First-principles data

rhombohedral CdI2 in R3m; r2SCAN+rVV10; volume of the conventional unit cell (hexagonal axes, Z = 18): 1938 Å³
tetragonal NaZnAs in P4/nmm; r²SCAN; unit cell volume: 121.0 Å³; number of formula units Z: 2; volume per atom: 20.16 Å³
PdZn2 in C2/m; r²SCAN; unit cell volume: 168.4 Å³; number of atoms in the cell: 12; volume per atom: 14.03 Å³
tetragonal V4FeIr5 in P4/mmm; MACE-MPA-0 (machine-learned potential); volume of the conventional unit cell: 138.0 Å³; number of formula units Z: 1; volume per atom: 13.80 Å³
monoclinic TlAlV2O8 in C2/m; r²SCAN; unit cell volume (24 atoms): 301.9 Å³; volume per atom: 12.58 Å³
monoclinic Hf4Ti8BiSb3 in Cm; PET-MAD-S 1.6 (machine-learned potential); volume of the conventional unit cell (Z = 2): 632.8 Å³
tetragonal Li3PS4 in I-42m; MACE-MPA-0 (machine-learned potential); volume of the unit cell: 315.7 Å³; number of formula units Z: 2; volume per atom: 19.73 Å³
monoclinic NaNb2S4 in P2/m; LDA; unit cell volume (Z = 1): 134.5 Å³